Calculated properties

formula & symmetry & theory & result \\
\hline
Ba2YFe3O8 & No. 123 & r²SCAN+U and HSE06 & high-frequency dielectric constant 4.88; ionic dielectric constant ε_ion 17.9; refractive index (RI) 2.21; optical anisotropy Δn 0.050; reflectivity below the band gap 0.142; electronic polarizability α_e 24.5 Å³ per formula unit \\
α-strontium metatantalate & - & HSE06 & high-frequency dielectric constant 4.18; lowest zone-center optical phonon frequency 42 cm^-1; maximum phonon frequency ω_max at Γ (with NAC) 926 cm^-1 \\